{"compound": "scheelite HfGeO₄", "method": "r²SCAN", "electrons' distance to the next band at their edge [eV]": 0.80, "holes' least distance to the next band, among the states near their edge [eV]": 0.00, "hole mass in the lightest direction [mₑ]": 2.29, "hole mass in the heaviest direction [mₑ]": 29.14, "distance from the holes' edge to the other spin's [eV]": 0.00, "holes' distance to the next band at their edge [eV]": 0.00}
{"compound": "LiMgZnAlS4", "space_group": "I-4", "method": "r²SCAN", "electrons' distance to the next band at their edge [eV]": 0.01, "holes' least distance to the next band, among the states near their edge [eV]": 0.01, "hole mass in the lightest direction [mₑ]": 1.22, "hole mass in the heaviest direction [mₑ]": 1.49, "distance from the holes' edge to the other spin's [eV]": 0.00, "holes' distance to the next band at their edge [eV]": 0.07}